Calculated properties

When fluorite-type H₂Sc (space group No. 225) (element: Sc) is calculated with r²SCAN, harmonic, the upper-to-lower edge frequency ratio of the lowest phonon band gap (r2SCAN, 1 if no gap) is 3.05, the ZPVE (r²SCAN) is 150.9 meV per atom, the vibrational contribution to the entropy at 298 K using the r²SCAN functional is 27.9 J/(mol K), the harmonic vibrational heat capacity at 298 K calculated with r2SCAN is 29.7 J/(mol K), the centroid of the Sc-projected phonon DOS calculated with r2SCAN is 219 1/cm and the one-dimensional root-mean-square displacement of scandium at 298 K from r2SCAN is 0.07 Å.